| compound | space group | theory | remark | result |
|---|---|---|---|---|
| β-quartz SiO2 | - | r²SCAN | - | total spin moment 0.00 μB/formula unit |
| Pb4Cr | Im-3m | PBEsol+SOC | not the ground state | total spin moment 3.24 μB per formula unit |
| Tl3Th2PuTe6 | C2/m | r2SCAN+rVV10 | - | magnetic moment 6.99 μB per formula unit |
| Ga2Fe2SiO8 | C2/m | r²SCAN | - | net moment 0.00 μB/formula unit |
| V2CN4 | Cmc21 | r²SCAN | - | net moment per formula unit 2.00 μB |
| Y2IrGe | P21/m | r²SCAN | - | net moment m per formula unit 0.00 μ_B |
| AlScO3 | P63cm | r²SCAN | - | total spin moment per formula unit 0.00 μB |
| Fe7Pt2Pd5 | P4/mmm | AM05 | another spin order may be lower | total spin moment 23.01 μB/formula unit |
| Ir5SrGe3 | P4/nmm | r²SCAN | - | net moment 0.00 μB/formula unit |
| WZrCu6S8 | F-43m | r²SCAN | - | net magnetic moment 0.00 μB per formula unit |
| Rh4NbSi2 | P42/mnm | r²SCAN | - | net moment per formula unit 0.00 μB |
| FeCoB | Ima2 | PBE | - | magnetic moment per formula unit 3.08 μB |
| MoK3O4 | I-43m | v2-sregTM | another spin order may be lower | net moment m per formula unit 1.00 μ_B |
| AmSe2I2 | P-1 | r2SCAN+rVV10 | - | magnetic moment 0.00 μB per formula unit |
| Al4Y2Sr6O15 | C2 | r2SCANh | - | magnetic moment 0.00 μB per formula unit |
| CuLi2As | F-43m | r²SCAN | - | net magnetic moment 0.00 μB per formula unit |
| HfZrBr4Cl2 | C2/m | r2SCAN+rVV10 | - | magnetic moment 0.06 μB/formula unit |
| Ni2Pt3CoFe2 | R3m | PBEsol | another spin order may be lower | net moment m per formula unit 9.42 μ_B |
| MnMo3 | Cmmm | r²SCAN | - | total spin moment 0.00 μB per formula unit |
| CsBrF | I4/mmm | r2SCAN+rVV10 | - | total spin moment per formula unit 0.00 μB |
| BeZnTe2 | I-42d | r²SCAN | - | magnetic moment per formula unit 0.00 μB |
| Hf6ON | R-3 | r²SCAN | - | magnetic moment 0.00 μB per formula unit |
| Ni2CoCa2 | C2/m | LDA | not the ground state | total magnetic moment per formula unit 0.00 μB |
| Ru2MgNaP2 | P4mm | r²SCAN | - | magnetic moment per formula unit 0.00 μB |
| gamma-HMnO2 | - | r²SCAN | not the ground state | net magnetic moment 4.0 μB per formula unit |
| HgTeO3 | P-1 | r2SCANh | - | magnetic moment per formula unit 0.00 μB |
| SnNi2Ba2P | Cmc21 | r²SCAN | - | net moment m per formula unit 0.00 μ_B |
| Co2Ni7 | P-31m | PBEsol | - | net moment m per formula unit 7.86 μ_B |
| CoNi5Ir | Cmcm | r²SCAN | - | total spin moment 6.39 μB per formula unit |
| BaGeSiH | P4/nmm | r²SCAN | - | total magnetic moment 0.00 μB per formula unit |
| Al4BaO7 | Pnma | r2SCAN+rVV10 | - | net magnetic moment 0.00 μB/formula unit |
| Sn2NbSiS6 | R-3m | r2SCAN+rVV10 | the magnetic order is undecided | magnetic moment per formula unit 0.32 μB |